Simulation summary

With MACE-MPA-0 (machine-learned potential), we obtain for TaCu2Co3Al3 in Amm2 a cell volume (18 atoms) of 233.8 Å³.
With r2SCAN+rVV10, we obtain for SnMoS2Se2 in P-6m2 a cell volume (Z = 1) of 129.2 Å³ and a volume per atom of 21.53 Å³.
With r2SCAN meta-GGA, we obtain for Er11In6Ge4 in I4/mmm a cell volume (Z = 4) of 2073 Å³ and a volume per atom of 24.68 Å³.
Calculations on Fe2HfTiO6 in R3 with MACE-MPA-0 (machine-learned potential) yield a cell volume (hexagonal axes) of 347.1 Å³ and a number of formula units Z of 3.